AuBiSb (P2₁3) by r²SCAN+rVV10 => density of states at the Fermi energy 0.45 per eV per atom
La₂Ni₈Sb (Amm2) by r²SCAN => density of states at the Fermi energy 0.71 per eV per atom